With r2SCAN, we obtain for SrBi3CuS6 in Pmc2_1 (at T = 300 K) a lattice thermal conductivity of 0.88 W/(m K), an isotopically pure lattice thermal conductivity of 0.89 W/(m K), a lattice thermal conductivity in 100 nm grains of 0.75 W/(m K), a lattice thermal diffusivity of 0.54 mm²/s, an isochoric heat capacity of 1.63 MJ/(m³ K) and a heat capacity weighted anharmonic linewidth percent of frequency of 7.6. Calculations on ZrH2I2Br2 in C2/m with r2SCAN+rVV10 shifted to the HSE06 gap yield a refractive index at 589 nm (along c) of 2.31, a refractive index at 589 nm (perpendicular to the bc plane) of 2.41 and a refractive index at 589 nm (along b) of 3.13. Calculations on YAgSi in P2_1/m with r2SCAN yield a formation energy of -0.64 eV per atom. Calculations on Bi4Ga2S9 in P-3c1 with HSE06+D3 yield a formation energy of -0.41 eV per atom. Calculations on WMoTeSeS2 in P3m1 with r2SCAN+rVV10 yield a volume of 20.4 Å³ per atom. With r2SCAN, we obtain for Mg3Ta2N4 in R-3m (remark: the magnetic order is undecided) a largest atomic moment of 0.09 μB, a magnetisation of 0.06 T and a size of the spin polarisation at Fermi level of 39 %. Calculations on Mg5In4 in I4/mmm with r2SCAN yield an elastic constant (C11) of 56.8 GPa, an elastic constant (C12) of 48.4 GPa, an elastic constant (C13) of 32.7 GPa, an elastic constant (C33) of 68.7 GPa, an elastic constant (C44) of 12.9 GPa and an elastic constant (C66) of 15.9 GPa. As measured, TlAgSe2 (phase not stated) has a band gap of 0.72 eV. With GLLB-SC, we obtain for TlAgSe2 in P-31m (based on the r²SCAN-rVV10 crystal structure) a calculated band gap of 0.00 eV. With r2SCAN, we obtain for HfZr2Ni4Bi2Sb2 in I-42m a vibrational free energy (50 K) of 29 meV/atom, a vibrational free energy (100 K) of 26 meV/atom, a vibrational free energy (200 K) of 6 meV/atom, a vibrational free energy (298 K) of -24 meV/atom, a vibrational free energy (600 K) of -160 meV/atom and a vibrational free energy (1000 K) of -400 meV/atom. With PBEsol, we obtain for Ag substituting for Pt in VPt3 in P63/mmc (1 in 18) (remark: doubtful: the cells may be in different spin or electronic states, so their differences needn't come from the stated change) a density of states within about 0.4 eV of the Fermi level of 0.993 states/eV per atom, a spin polarisation near the Fermi level of 1.51 %, a net spin moment of the cell of 0.399 μB and a largest spin moment on one atom of 0.721 μB. Calculations on La3RuPd2 in Cmmm with r2SCAN yield a states at the Fermi level of 0.58 per eV per atom. With r2SCAN, we obtain for Zr3Rh2Au3 in P-62m a field gradient Vzz (Zr) of 5.59 ×10²¹ V/m², a field gradient's asymmetry (Zr) of 0.03, a quadrupole coupling size (Zr) of 23.8 MHz, a highest NQR line (Zr) of 7.13 MHz, a field gradient Vzz (Rh) of 12.5 ×10²¹ V/m² and a field gradient's asymmetry (Rh) of 0.00.